We ran r²SCAN on CrFe3B2 in Fmm2, #42 and found that its cell volume (24 atoms) is 220.3 Å³ and its volume per atom is 9.180 Å³.